Computed values

Crystal & Symmetry & Method & Unit cell volume (3 atoms) [Å³] & Volume per atom [Å³] \\
\hline
AlB2-type BaGa2 & P6/mmm & r²SCAN+rVV10 & 85.14 & 28.38 \\